Li4Co (space group I4/m)
functional: BEEF-vdW
unit cell volume: 151.5 Å³
number of atoms in the cell: 10

Mg$_3$Hg$_2$SSe$_4$ (space group R3m)
functional: PET-MAD-S 1.6 (machine-learned potential)
unit cell volume (hexagonal axes, 30 atoms): 810.0 Å³
volume per atom: 27.00 Å³

PtSi2 (space group Pnnm)
functional: r²SCAN
unit cell volume: 95.92 Å³
number of atoms in the cell: 6

Sb2SiSe5 (space group C2/m)
functional: r2SCAN+rVV10
unit cell volume: 885.8 Å³
number of atoms in the cell: 32

Al$_3$In$_2$Y$_3$N$_8$ (space group Cm)
functional: PBEsol
unit cell volume (Z = 2): 375.5 Å³

SiGe2P4 (space group P21/m)
functional: r²SCAN
unit cell volume: 319.3 Å³
number of atoms in the cell: 14

Cd2SeSO8 (space group Amm2, #38)
functional: MACE-MPA-0 (machine-learned potential)
unit cell volume (24 atoms): 350.5 Å³

Ru$_4$LaP$_{12}$ (space group Im$\bar{3}$)
functional: r²SCAN
unit cell volume (Z = 2): 528.4 Å³

Ir$_8$Ru (space group I4/mmm)
functional: r²SCAN
unit cell volume: 255.7 Å³
number of formula units Z: 2
volume per atom: 14.21 Å³

PbZn$_2$GeP$_4$ (space group I$\bar{4}$)
functional: PBE0
unit cell volume (Z = 2): 350.8 Å³
volume per atom: 21.92 Å³

Sr2ScBiO6 (space group R-3)
functional: PBEsol
unit cell volume (hexagonal axes): 411.1 Å³
number of atoms in the cell: 30

Ga$_5$Fe$_{10}$Si (space group Immm)
functional: PET-OMat-S (machine-learned potential)
remark: doubtful: it relaxed to a cell whose proportions differ from the given one's by over 8%
unit cell volume: 388.9 Å³
number of atoms in the cell: 32
volume per atom: 12.15 Å³